{"compound": "ThBeGe (thorium beryllium germanide)", "space_group": "P-6m2", "method": "r2SCAN meta-GGA", "ρ_calc [g/cm^3]": 8.84, "energy relative to the most stable decomposition products [meV atom⁻¹]": 9, "atomisation energy per atom [eV atom⁻¹]": 5.24, "N(EF) [per eV per atom]": 0.16}
{"compound": "Pt2ZnGe3 (platinum zinc germanide)", "space_group": "P-4m2", "method": "r2SCAN meta-GGA", "mean atomic volume [Å³ per atom]": 17.8}
{"compound": "Li2Mg3As2Se", "space_group": "P4/mmm", "system": "neutral selenium vacancy, periodic cell with 32 atoms", "method": "DFT (PBEsol)", "mean outward NN displacement Δr around the defect [angstrom]": -0.081, "maximum host-atom displacement Δr_max [angstrom]": 0.246}
{"compound": "K2TiMoO6 (potassium titanium molybdenum oxide)", "space_group": "P4mm", "method": "r2SCAN meta-GGA", "ρ_calc [g/cm^3]": 4.16, "atomisation energy per atom [eV atom⁻¹]": 5.44}